Calculated properties

## Zn₂AcPN₄ (I-42m, #121)
DFT (r2SCAN) results
conduction-band effective mass: 0.28 m_e

## MnTlIO₆ (P312, #149)
DFT (r2SCAN) results
conduction-band effective mass: 2.30 m_e

## PuTaO6 (C2/m)
DFT (r2SCAN) results
conduction-band effective mass: 1.50 m_e

## SnLa₂SrO₆ (R3, #146), +1% biaxial strain in the (0001) plane
hybrid DFT (HSE06) results
conduction-band effective mass: 0.50 m_e

## AgK₃F₄ (I4/mmm, #139)
DFT (r2SCAN) results
conduction-band effective mass: 0.61 m_e

## Ag₃Rb₂CsP₂ (R-3m, #166)
r²SCAN+rVV10 results
conduction-band effective mass: 0.36 m_e

## AlCdSbS (Cc, #9)
r²SCAN+rVV10, without spin-orbit coupling, over all directions results
conduction-band effective mass: 0.14 m_e

## CH₇P₇S₄ (Pc, #7)
r²SCAN+D3(BJ) results
conduction-band effective mass: 2.06 m_e

## AlAgSiO₄ (I-4, #82)
DFT-PBEsol results
conduction-band effective mass: 0.56 m_e

## C₆Cl₄S₄ (P2₁/c, #14), +2.4% uniaxial strain along [001]
HSE06+D3(BJ) results
conduction-band effective mass: 1.26 m_e

## CdBaPCl (R3m, #160)
TM results
conduction-band effective mass: 0.18 m_e

## LuYF₂Cl₄ (C2, #5)
DFT-PBEsol results
conduction-band effective mass: 1.10 m_e

## AlB₂N₃ (Cm, #8)
rev-vdW-DF2 results
conduction-band effective mass: 0.97 m_e

## VRb₂F₂Br₄ (I4/mmm, #139)
DFT-PBEsol results
remark: doubtful
conduction-band effective mass: 7.09 m_e

## GaCsTe₂ (Ama2, #40)
DFT-PBEsol results
conduction-band effective mass: 0.66 m_e

## NaCaLuH6 (P-6)
DFT (r2SCAN) results
conduction-band effective mass: 1.04 m_e

## Ca2ZnO3 (Immm)
DFT (r2SCAN) results
conduction-band effective mass: 0.39 m_e

## As₄SO₇ (P-1, #2), at 6 GPa
SOGGA results
conduction-band effective mass: 1.60 m_e

## Sr3CaRhO6 (R-3c)
DFT (r2SCAN) results
conduction-band effective mass: 6.10 m_e

## TiSiC2 (P63mc)
DFT (LDA) results
conduction-band effective mass: 0.64 m_e

## C₃H₁₂Ag₂Br₂N₆S₃ (P2/c, #13)
r²SCAN+rVV10 results
conduction-band effective mass: 0.74 m_e

## CuKBr₂F (P2₁/m, #11)
r²SCAN+rVV10 results
conduction-band effective mass: 5.70 m_e

## C₇H₁₅NO₅ (P2₁, #4)
r²SCAN+rVV10 results
conduction-band effective mass: 3.80 m_e

## Au₂RbKCs₂P₂ (Pm, #6)
optB88-vdW results
conduction-band effective mass: 0.39 m_e